Within MACE-MPA-0 (machine-learned potential), ScICl (P1) (Cm order) (remark: doubtful: it includes the strain energy of another functional's geometry) is found to have a relative energy vs. C2/m ordering of -6.401 meV atom⁻¹.